At the r²SCAN+U level, YBi2FeO6 (space group R3) shows a C_v(50 K) of 47 J/(mol K), a C_v(100 K) of 102 J/(mol K), a C_v(200 K) of 176 J/(mol K), a C_v(298 K) of 209 J/(mol K), a C_v(600 K) of 238 J/(mol K) and a C_v(1000 K) of 245 J/(mol K).
At the r²SCAN level, Sr2InRuO6 (space group P21/c) shows a C_v(50 K) of 37 J/(mol K), a C_v(100 K) of 97 J/(mol K), a C_v(200 K) of 169 J/(mol K), a C_v(298 K) of 203 J/(mol K), a C_v(600 K) of 235 J/(mol K) and a C_v(1000 K) of 244 J/(mol K).
According to r²SCAN+rVV10, CaInBr3 (space group Cmcm) has a C_v(50 K) of 73.5 J/(mol K), a C_v(100 K) of 103.5 J/(mol K), a C_v(200 K) of 118.0 J/(mol K), a C_v(298 K) of 121.5 J/(mol K), a C_v(600 K) of 124.0 J/(mol K) and a C_v(1000 K) of 124.5 J/(mol K).
According to r²SCAN, RuSbO4 (space group P21/c) has a C_v(50 K) of 9.6 J/(mol K), a C_v(100 K) of 37.2 J/(mol K), a C_v(200 K) of 82.2 J/(mol K), a C_v(298 K) of 108.6 J/(mol K), a C_v(600 K) of 136.8 J/(mol K) and a C_v(1000 K) of 144.6 J/(mol K).
According to r²SCAN, Ba2Gd(CO3)2F3 (space group Pbcn) has a C_v(50 K) of 59 J/(mol K), a C_v(100 K) of 140 J/(mol K), a C_v(200 K) of 217 J/(mol K), a C_v(298 K) of 252 J/(mol K), a C_v(600 K) of 305 J/(mol K) and a C_v(1000 K) of 329 J/(mol K).
According to r²SCAN, Rb2LiLa(BO3)2 (space group P2_1/c) has a C_v(50 K) of 60 J/(mol K), a C_v(100 K) of 119 J/(mol K), a C_v(200 K) of 176 J/(mol K), a C_v(298 K) of 211 J/(mol K), a C_v(600 K) of 263 J/(mol K) and a C_v(1000 K) of 283 J/(mol K).
According to r²SCAN+rVV10, NaSrAs (space group P-62m) has a C_v(50 K) of 27.9 J/(mol K), a C_v(100 K) of 54.6 J/(mol K), a C_v(200 K) of 68.7 J/(mol K), a C_v(298 K) of 72.0 J/(mol K), a C_v(600 K) of 74.1 J/(mol K) and a C_v(1000 K) of 74.7 J/(mol K).
According to r²SCAN, Ag2GeO3 (space group Cmc21) has a C_v(50 K) of 43.8 J/(mol K), a C_v(100 K) of 73.2 J/(mol K), a C_v(200 K) of 105.0 J/(mol K), a C_v(298 K) of 121.8 J/(mol K), a C_v(600 K) of 140.4 J/(mol K) and a C_v(1000 K) of 145.8 J/(mol K).
At the r²SCAN+rVV10 level, C18H16MnN5O4 (space group P-1) shows a C_v(50 K) of 75 J/(mol K), a C_v(100 K) of 163 J/(mol K), a C_v(200 K) of 290 J/(mol K), a C_v(298 K) of 405 J/(mol K), a C_v(600 K) of 686 J/(mol K) and a C_v(1000 K) of 867 J/(mol K).
According to r²SCAN, Mn3Fe2Ge3 (space group P6_3/mcm) has a C_v(50 K) of 44.8 J/(mol K), a C_v(100 K) of 116.8 J/(mol K), a C_v(200 K) of 171.2 J/(mol K), a C_v(298 K) of 185.6 J/(mol K), a C_v(600 K) of 196.0 J/(mol K) and a C_v(1000 K) of 198.4 J/(mol K).
At the r²SCAN+U level, Na2CoGeO4 (space group Pmn2_1) shows a C_v(50 K) of 25.6 J/(mol K), a C_v(100 K) of 68.8 J/(mol K), a C_v(200 K) of 127.2 J/(mol K), a C_v(298 K) of 156.0 J/(mol K), a C_v(600 K) of 185.6 J/(mol K) and a C_v(1000 K) of 194.4 J/(mol K).
According to r²SCAN+rVV10, BGGSe (BaGa2GeSe6) (space group P1) has a C_v(50 K) of 101 J/(mol K), a C_v(100 K) of 171 J/(mol K), a C_v(200 K) of 222 J/(mol K), a C_v(298 K) of 236 J/(mol K), a C_v(600 K) of 246 J/(mol K) and a C_v(1000 K) of 248 J/(mol K).